First-principles data

AcAtO (P4/nmm, No. 129)
functional: r2SCAN+rVV10 shifted to the HSE06 gap
direct-transition absorption onset at α = 1 × 10⁴ cm⁻¹: 4.09 eV
theoretical energy difference ΔE (absorption onset minus band gap): 0.03 eV
direct-transition absorption onset at α = 10 × 10⁴ cm⁻¹: 4.72 eV
α at 589 nm (direct transitions only): 0.00 per μm
ideal solar cell efficiency for a 0.5 μm thick absorber with direct absorption only: 0.0 %

Cd3Cl10In4 (I4/mmm, No. 139)
functional: r2SCAN+rVV10
number of electrons in occupied 4d states per Cd atom: 10
centroid of the occupied Cd 4d PDOS (E_VBM = 0): -7.43 eV
number of electrons in occupied 5s states per In atom: 2.0
centroid of the occupied In 5s PDOS (E_VBM = 0): -1.89 eV
number of electrons in occupied 5p states per In atom: 0.7
number of electrons in occupied 3p states per Cl atom: 5.6